Computed values

Q: What does r2SCAN+rVV10 give for monoclinic NH4BAsO4F in Cc?
A: The E_hull is 20 meV/atom, the cohesive energy of the solid is 4.43 eV per atom and the volumetric mass density is 2.80 g cm⁻³.

Task: estimate the r2SCAN+rVV10 result for R-3m RbLuO2(0001) on P63mc ZnO(0001)A.
Answer: work of separation 0.555 J/m² and shortest interatomic distance across the interface 2.88 Å

Q: What does LDA give for Ta4Ni3 in P6/mmm (remark: doubtful: it includes the strain energy of another functional's geometry)?
A: The ΔEf is -0.2 eV per atom.

Task: estimate the r2SCAN result for rhombohedral In3GeO6 in R-3.
Answer: magnetic moment per atom 0.0 μB/atom

Task: estimate the r2SCAN+rVV10 result for I-42d AgAlSe2(110) on I-42d MgGeAs2(110).
Answer: work of separation 1.29 J/m², shortest interatomic distance across the interface 2.41 Å and dipole at the interface 0.23 eV

Q: What does HSE06 give for triclinic C2H9N4NaO3S in P-1?
A: The theoretical band-gap energy is 4.6 eV.

Q: What does r2SCAN+rVV10 give for chalcopyrite cadmium tin arsenide in I-42d?
A: The CIELAB lightness L* is 68, the a* value is 4, the yellowness (b*) is 5 and the chroma in the CIE L*a*b* colour space is 7.

Q: What does r2SCAN give for tetragonal Y4In2O in I4/mmm?
A: The DOS at EF is 0.17 per eV per atom.

Q: What does HSE06 give for ScSb3S6 in R-3 (carriers: electrons, level: amset-hse06, length: 25, thickness: 8, oxide: 2, gates: 2, supply: 1.5, off: -16, permittivity: 34.1)?
A: The longitudinal electron mobility μn in the channel is 5.9 cm²/(V s) and the channel electron scattering rate Γ_POP due to polar optical phonons is 166.6 per ps.

Task: estimate the r2SCAN result for rhombohedral LiPF6 (lithium hexafluorophosphate) in R-3.
Answer: second-order elastic constant C15 -2.8 GPa

Q: What does r2SCAN give for monoclinic Sr3NiAg in C2/m?
A: The Fermi-level DOS projected onto Sr 4d orbitals (per eV per Sr atom) is 0.68, the Fermi-level DOS projected onto Ni 3d orbitals (per eV per Ni atom) is 0.52 and the Fermi-level DOS projected onto Ag 4d orbitals (per eV per Ag atom) is 0.024.

Q: What does r2SCAN give for FrTaN2 in I-42d?
A: The ΔEf is -1.1 eV per atom.

Q: What does r2SCAN with spin–orbit coupling give for conduction electrons in triclinic Sr2P4O12·6H2O in P-1?
A: The Seebeck coefficient at 600 K and a carrier concentration of 1e+18 cm⁻³ is -498 μV/K, the Seebeck coefficient at 600 K and a carrier concentration of 1e+19 cm⁻³ is -302 μV/K and the Seebeck coefficient at 600 K and a carrier concentration of 1e+20 cm⁻³ is -127 μV/K.

Task: estimate the r2SCAN+rVV10 result for cubic Cs2LiAmCl6 in Fm-3m.
Answer: average Cs Bader charge 0.88 e, average Li Bader charge 0.92 e, average Am Bader charge 1.99 e and average Cl Bader charge -0.78 e

Q: What does r2SCAN give for tetragonal MnNi2Rh5 in I4/mmm?
A: The magnetic moment per atom is 0.1 μB/atom.

Task: estimate the LDA result for trigonal ZrHfNbN3 in P3m1 (-2.25% biaxial (0001) strain at constant perpendicular cell length).
Answer: density of states N(E) averaged over approximately EF ± 0.2 eV 0.325 states/eV per atom, total energy per atom referenced to zero strain 26.80 meV/atom and mean in-plane normal stress in the tension-positive convention -17.59 GPa

Task: estimate the r2SCAN result for Ag3Au4In2 in C2/m.
Answer: unscreened plasma frequency 7.83 eV, rms band velocity at the Fermi level 12.3 ×10⁵ m/s, ρ·λ 10.1 ×10⁻¹⁶ Ω m², lowest plasma frequency ωp 7.41 eV, ħω_p (max) 8.39 eV and ρ0λ along the best axis 8.75 ×10⁻¹⁶ Ω m²

Task: estimate the r2SCAN result for Mg2ZnSn2 in Ibam.
Answer: Fermi-level DOS projected onto Zn 3d orbitals (per eV per Zn atom) 0.010, Fermi-level DOS projected onto Sn 5s orbitals (per eV per Sn atom) 0.039 and Fermi-level DOS projected onto Sn 5p orbitals (per eV per Sn atom) 0.66

Q: What does r2SCAN give for cubic Cr2Pt6B in Fm-3m?
A: The bulk modulus B0 is 221 GPa.

Q: What does r2SCAN give for a vacancy of O next to interstitial H in alpha-quartz SiO2 in P3221 (remark: v_O–H_i(+3) is lower with its parts further apart; v_O–H_i(+3) may not be converged)?
A: The ε(3+/+) − Ev is 0.31 eV.

Q: What does AM05 give for cubic Sr3InO in Pm-3m?
A: The lowest Γ-point phonon frequency excluding acoustic modes (imaginary reported as negative) is 83.76 cm^-1.

Q: What does LDA give for rhombohedral Ir4Sb4SeS3 in R3 (remark: doubtful: it includes the strain energy of another functional's geometry)?
A: The ΔEf is -0.6 eV per atom.

Q: What does HSE06 with spin–orbit coupling give for a GaN/AlGaN (50% Al) heterostructure, (0001) orientation, at the in-plane lattice constant of Al0.1875Ga0.8125N?
A: The conduction band step from GaN to Al0.5Ga0.5N is 0.570 eV, the theoretical band gap Eg of GaN is 3.251 eV and the theoretical band gap Eg of Al0.5Ga0.5N is 4.202 eV.

Task: estimate the r2SCAN+rVV10 result for tetragonal La4Ni3Sb8 in I-42m.
Answer: density of states at the Fermi energy including spin-orbit interaction 0.52 per eV per atom

Q: What does AM05 give for La2NiSi in R3m?
A: The density of states N(E) averaged over approximately EF ± 0.2 eV is 0.663 states/eV per atom and the ⟨vF⟩ is 3.000 10⁵ m/s.

Task: estimate the r2SCAN result for Sr substituting for La (next to 3 Rh) in La8Rh3Co in R-3m (1 in 16).
Answer: density of states N(E) averaged over approximately EF ± 0.4 eV 0.892 states/eV per atom

Task: estimate the r2SCAN+U result for orthorhombic Sr2CoO4 in Pmmn.
Answer: magnetization 0.38 T and spin polarization ratio at the Fermi level 100 %

Task: estimate the r2SCAN result for monoclinic MgP2O6 (magnesium metaphosphate) in C2/c.
Answer: volumetric mass density 2.86 g cm⁻³, decomposition energy (negative if stable) -39 meV/atom and cohesive energy of the solid 5.43 eV per atom
In experiments on MgP2O6 (amorphous), the density is 2.43 g/cm³ (melt-quenched glass).

Task: estimate the r2SCAN+rVV10 result for Fd-3m Ge(111) on R-3 CrGeTe3(0001).
Answer: work of separation 0.616 J/m², shortest interatomic distance across the interface 3.31 Å and interfacial dipole energy 0.417 eV

Q: What does r2SCAN+U, scaled to measurement give for zinc silicate-II?
A: The r2SCAN+U-derived photon energy of Mn(II) emission is 2.32 eV.

Task: estimate the WC result for monoclinic Ba2HFI2 in P21/m (superlattice with 2/2 periodicity) (remark: doubtful: it includes the strain energy of another functional's geometry).
Answer: ΔEf -2.2 eV per atom

Q: What does SCAN give for TiCo2NiSi5 in P3m1?
A: The density of states N(E) averaged over approximately EF ± 0.2 eV is 0.362 states/eV per atom.